Computed values

DFT (PBEsol) predicts that NbO2 (niobium oxide) (space group Fm-3m, cubic) has a longitudinal sound velocity v_l (polycrystalline) of 7.377 km s⁻¹, a transverse sound velocity v_t of the polycrystalline aggregate of 3.093 km s⁻¹ and an elastic-constant Debye temperature T_D of 482.1 K. Measurements on NbO2 (low-temperature phase (distorted rutile), I41/a) find a Debye temperature of 596 K (from elastic constants). Measurements on NbO2 (tetragonal, I41/a) find a longitudinal speed of sound of 7.832 km/s (296 K, Hill average from single-crystal constants, ultrasonic pulse) and a transverse speed of sound of 4.069 km/s (298 K, Hill average from single-crystal constants, ultrasonic pulse). PET-OMat-S (machine-learned potential) predicts that intermetallic TaPdCu4 (space group F-43m, cubic) has a longitudinal sound velocity v_l (polycrystalline) of 4.902 km s⁻¹, a transverse sound velocity v_t of the polycrystalline aggregate of 2.609 km s⁻¹ and an elastic-constant Debye temperature T_D of 368.2 K. PET-OMat-S (machine-learned potential) predicts that NiIn4 (space group Im-3m) has a longitudinal sound velocity v_l (polycrystalline) of 3.288 km s⁻¹, a transverse sound velocity v_t of the polycrystalline aggregate of 1.569 km s⁻¹ and an elastic-constant Debye temperature T_D of 182.9 K. SevenNet-0 (machine-learned potential) predicts that NaBaHfNbO6 (space group F-43m, cubic) has a longitudinal sound velocity v_l (polycrystalline) of 6.616 km s⁻¹, a transverse sound velocity v_t of the polycrystalline aggregate of 3.580 km s⁻¹ and an elastic-constant Debye temperature T_D of 494.6 K. DFT (PBEsol) predicts that Cs2Rb6Te3Se (space group Fmm2, orthorhombic) has a longitudinal sound velocity v_l (polycrystalline) of 2.404 km s⁻¹, a transverse sound velocity v_t of the polycrystalline aggregate of 1.245 km s⁻¹ and an elastic-constant Debye temperature T_D of 113.0 K. DFT (PBEsol) predicts that Sc2TiZn3 (space group Cmmm) has a longitudinal sound velocity v_l (polycrystalline) of 5.382 km s⁻¹, a transverse sound velocity v_t of the polycrystalline aggregate of 2.948 km s⁻¹ and an elastic-constant Debye temperature T_D of 381.5 K. DFT (PBEsol) gives Al2NP (space group Pmc21, orthorhombic) a longitudinal sound velocity v_l (polycrystalline) of 8.744 km s⁻¹, a transverse sound velocity v_t of the polycrystalline aggregate of 4.794 km s⁻¹ and an elastic-constant Debye temperature T_D of 649.2 K. PET-OMat-S (machine-learned potential) predicts that intermetallic TiRhBi (space group F-43m, cubic) has a longitudinal sound velocity v_l (polycrystalline) of 4.115 km s⁻¹, a transverse sound velocity v_t of the polycrystalline aggregate of 1.898 km s⁻¹ and an elastic-constant Debye temperature T_D of 231.9 K. DFT (PBEsol) predicts that Ta2Co3NiSi4 (tantalum cobalt nickel silicide) (space group C222, orthorhombic) has a longitudinal sound velocity v_l (polycrystalline) of 6.209 km s⁻¹, a transverse sound velocity v_t of the polycrystalline aggregate of 3.292 km s⁻¹ and an elastic-constant Debye temperature T_D of 472.7 K. MACE-MPA-0 (machine-learned potential) predicts that KCaIrH6 (potassium calcium iridium hydride) (space group F-43m, cubic) has a longitudinal sound velocity v_l (polycrystalline) of 4.173 km s⁻¹, a transverse sound velocity v_t of the polycrystalline aggregate of 2.323 km s⁻¹ and an elastic-constant Debye temperature T_D of 335.5 K. PET-OMAD-S (machine-learned potential) predicts that Sn6Si3Ge (space group Cm, monoclinic) has a longitudinal sound velocity v_l (polycrystalline) of 4.025 km s⁻¹, a transverse sound velocity v_t of the polycrystalline aggregate of 2.152 km s⁻¹ and an elastic-constant Debye temperature T_D of 234.8 K. MACE-MPA-0 (machine-learned potential) predicts that intermetallic TaNbV4 (space group F-43m, cubic) has a longitudinal sound velocity v_l (polycrystalline) of 6.123 km s⁻¹, a transverse sound velocity v_t of the polycrystalline aggregate of 3.233 km s⁻¹ and an elastic-constant Debye temperature T_D of 434.7 K.